DFT results

Q: What does r2SCAN+rVV10 give for Cu$_2$SnTe$_3$(010) on top of Cu(111), coincidence cell 3?
A: The work of separation is 1.33 J/m², the shortest distance across is 2.48 Å and the contact potential is -0.320 eV.

Q: What does r2SCAN+rVV10 give for Ir(100) on top of tetragonal ZrO$_2$(001), coincidence cell 2 (remark: this method failed a lab check: work of separation)?
A: The work of separation is 1.85 J/m².

Q: What does r2SCAN+rVV10 give for LaOCl(001) on top of VFeSb(100)?
A: The work of separation is 1.07 J/m², the shortest distance across is 2.40 Å and the interface dipole is -0.21 eV.

Q: What does r2SCAN+rVV10 give for Pd(001) on LiGaO2(010) (β-NaFeO2 structure) (remark: this method failed a lab check: a work of adhesion's change between two substrates)?
A: The work of separation is 1.52 J/m², the work of adhesion (at most twice the metal's surface energy) is 1.52 J/m² and the contact angle is 106 degrees.

Task: estimate the r2SCAN+rVV10 result for Ibam Ba2ZnAs2(110) on I-42d CuPN2(110).
Answer: work of separation 1.46 J/m², shortest distance across 1.91 Å and interface dipole -3.06 eV

Task: estimate the r2SCAN+rVV10 result for Nb$_4$O$_5$(100) on top of CdTe(110) (remark: this method failed a lab check: work of separation).
Answer: work of separation 1.26 J/m²

Task: estimate the r2SCAN+rVV10 result for MnAl(001) on top of AlAs(100) (remark: this method failed a lab check: work of separation).
Answer: work of separation 2.39 J/m²

Task: estimate the r2SCAN+rVV10 result for SrSe(100) on top of HfS$_2$(0001).
Answer: work of separation 0.33 J/m², shortest distance across 3.45 Å and interface dipole -0.52 eV

Task: estimate the r2SCAN+rVV10 result for Pd$_{16}$S$_7$(110) on top of Nb$_5$Ge$_3$(110).
Answer: work of separation 3.97 J/m², shortest distance across 2.40 Å and contact potential 1.33 eV

Task: estimate the r2SCAN+rVV10 result for TiSi(210) on top of ScAlN$_2$(010) [wurtzite (10-10)] (remark: this method failed a lab check: work of separation).
Answer: work of separation 2.16 J/m²

Q: What does r2SCAN+rVV10 give for the ZrNI homobilayer?
A: The work of separation is 0.246 J/m², the shear stiffness is 14.1 GPa/nm and the gap between the layers' outermost nuclei is 3.172 Å.

Q: What does r2SCAN+rVV10 give for In$_2$Ge$_2$O$_7$(110) on top of LaNbO$_4$(22$\bar{1}$)?
A: The work of separation is 1.55 J/m², the shortest distance across is 2.07 Å and the interface dipole is 0.397 eV.

Task: estimate the r2SCAN+rVV10 result for CaMg$_2$As$_2$(0001) on top of Rb$_2$CaH$_4$(001).
Answer: work of separation 0.442 J/m², shortest distance across 2.05 Å and interface dipole 1.91 eV

Q: What does r2SCAN+rVV10 give for NaBr(100) on top of Ba$_3$MgNb$_2$O$_9$(01$\bar{1}$1)?
A: The work of separation is 0.977 J/m², the shortest distance across is 2.65 Å and the interface dipole is 0.712 eV.

Q: What does r2SCAN+rVV10 give for R-3m RbHoSe2(10-14) on Fm-3m Mg2Si(110)?
A: The work of separation is 0.79 J/m², the shortest distance across is 2.70 Å and the interface dipole is -1.52 eV.

Q: What does r2SCAN+rVV10 give for P6/mmm AlB2(10-12) on I-42d MgGeAs2(101) (remark: this method failed a lab check: work of separation)?
A: The work of separation is 1.51 J/m².